We ran r2SCAN+rVV10 on tetragonal Li2CuSn2 (I41/amd, tetragonal) and found that its redness minus yellowness (a* − b*) is 13.